First-principles data

LiZn2InTe4 (space group I-42m, no. 121) by r²SCAN+rVV10 => distance to the convex hull 8 meV per atom, cohesive energy of the solid 2.84 eV per atom, theoretical density 5.26 g/cm³, formation energy per atom including spin-orbit coupling -0.625 eV per atom
NaLiSe2 (space group P-6m2) by BEEF-vdW => lowest zone-centre optic mode frequency (negative when imaginary) -53.01 cm^-1
TlCu2MnS4 (space group I-42m, no. 121) by r2SCAN meta-GGA => principal EFG component Vzz at the Mn site -1.43 ×10²¹ V/m², EFG asymmetry parameter η at the Mn site 0.00, magnitude of the Mn quadrupole coupling constant 11.4 MHz, highest Mn NQR frequency 3.43 MHz, principal EFG component Vzz at the S site 7.27 ×10²¹ V/m², EFG asymmetry parameter η at the S site 0.04
Y2SiAs (space group Cmcm) by r2SCAN meta-GGA => ρλ along the worst axis 55.6 ×10⁻¹⁶ Ω m²
Pd3B/Si(100) by r²SCAN with HSE06 band edges (remark: this method failed its lab check) => electron injection barrier 0.53 eV, hole injection barrier 0.59 eV
PdCuZn2 (space group P4/mmm, no. 123) by r2SCAN meta-GGA => Im ε_inter at ħω = 0.5 eV 48, Im ε_inter at ħω = 0.75 eV 22, Im ε_inter at ħω = 1 eV 8.4, Im ε_inter at ħω = 1.25 eV 5.0, Im ε_inter at ħω = 1.5 eV 4.0, Im ε_inter at ħω = 2 eV 4.0
Ta2Ti3Ru7 (space group P3m1) by PET-OMat-S (machine-learned potential) => G_VRH 43.77 GPa, E_Hill 123.2 GPa, maximum zone-centre vibrational frequency of the computational cell 327.5 cm^-1, ν (Hill average) 0.407, polycrystalline longitudinal sound velocity 5.080 km/s, vt (polycrystal) 2.014 km/s
rutile TiO2, Mg_Ti-Mg_Ti by r2SCAN meta-GGA (remark: sensitive to the host's soft mode; the host may rearrange around Mg_Ti–Mg_Ti(0)) => metastable (0/-) level relative to the valence band maximum -0.03 eV
BaPdSi (space group P2_13, no. 198), point defect Ge_Si, 1 in 8 by SCAN => D(E) averaged from about 0.4 eV below to about 0.4 eV above EF 0.310 states/eV per atom
Tl2UO6 (space group P321, no. 150) by r2SCAN meta-GGA => volume 14.6 Å³/atom
YAlTeO6 (space group P-31c, no. 163), point defect F_O by HSE06 hybrid DFT (remark: further charges may be stable) => (+/-) level relative to the valence band maximum 3.71 eV, (+/-) level's depth below the conduction band minimum 1.92 eV
LaRh2P (space group Cmcm) by r2SCAN meta-GGA => calculated bandgap energy 0.00 eV